First-principles data

Compound; Space group; System; Theory; Remark; min. stable charge state [e]
anatase TiO2; I41/amd; Y on Ti's site next to Y on Ti's site; HSE06; shallow levels aren't counted; -2